{"compound": "MgNi", "space_group": "P4/mmm", "method": "HSE06", "volume of the conventional unit cell (2 atoms) [Å³]": 27.43, "volume per atom [Å³]": 13.71}